First-principles data

CdMg3Se4 in Amm2, No. 38
functional: r2SCAN+rVV10
cell volume V (16 atoms): 444.2 Å³

PtTiSi2 in Pmn21, No. 31
functional: rVV10
cell volume (8 atoms): 118.6 Å³

Ga2AlNAs2 in P3m1
functional: PBEsol
volume of the unit cell (Z = 1): 112.7 Å³

Cu2InGaO4 in P2/m
functional: RPBE
cell volume: 105.7 Å³
number of formula units Z: 1

In6Rh2Pt in P-3m1
functional: SevenNet-0 (machine-learned potential)
cell volume (Z = 1): 199.4 Å³

CrZnNaO4 in I-4, No. 82
functional: r2SCAN+U
volume of the unit cell (14 atoms): 211.4 Å³

Tl2ReCl2F4 in C2/m
functional: r2SCAN+rVV10
unit cell volume (Z = 2): 353.2 Å³

ThCuSi in P63/mmc
functional: r2SCAN+rVV10
unit cell volume: 120.4 Å³
number of atoms in the cell: 6

SnCoSc in P-62m, No. 189
functional: r²SCAN
unit cell volume: 157.4 Å³
number of atoms in the cell: 9

BiAs3Te6 in R3m, No. 160
functional: HSE06+D3
volume of the unit cell (hexagonal axes): 823.8 Å³
number of formula units Z: 3

HfSnO4 in P-4m2
functional: PBEsol
unit cell volume: 67.51 Å³
number of formula units Z: 1
volume per atom: 11.25 Å³

NbZr3N4 in I4/mmm, No. 139
functional: HSE06
unit cell volume: 184.2 Å³
number of atoms in the cell: 16

CaCd2BeO4 in I-42m
functional: r²SCAN
conventional cell volume: 213.0 Å³
number of atoms in the cell: 16

HgPb2S2Te in I-4m2, No. 119
functional: r²SCAN
cell volume V: 424.2 Å³
number of formula units Z: 2

sphalerite zinc telluride
functional: bond-order (force field)
unit cell volume: 219.1 Å³
number of formula units Z: 4
volume per atom: 27.39 Å³

Ti2HfN in Cmc21, No. 36
functional: PBEsol
unit cell volume: 232.1 Å³
number of formula units Z: 4

In2PAs in P3m1, No. 156
functional: PET-OMat-S (machine-learned potential)
conventional cell volume: 112.1 Å³
number of atoms in the cell: 4

Rb2CsSbF6 in R3, No. 146
functional: SevenNet-0 (machine-learned potential)
unit cell volume (hexagonal axes, Z = 3): 686.0 Å³

B2 AgLi
functional: r²SCAN
conventional cell volume (Z = 1): 31.16 Å³

BiTlTeSe in P4/mmm, No. 123
functional: SevenNet-l3i5 (machine-learned potential)
volume of the conventional unit cell (Z = 1): 126.4 Å³
volume per atom: 31.59 Å³

Sr2FeO2F2 in I4/mmm
functional: PBEsol
cell volume: 197.9 Å³
number of formula units Z: 2
volume per atom: 14.13 Å³

Ag2Au7Cu in C2, No. 5
functional: PBEsol
unit cell volume (20 atoms): 328.5 Å³
volume per atom: 16.43 Å³

SnHfSi2O8 in I-4m2, No. 119
functional: PBE
conventional cell volume: 263.7 Å³
number of formula units Z: 2

Nd3Pt3Bi4 in I-43d
functional: r²SCAN
unit cell volume: 1037 Å³
number of atoms in the cell: 40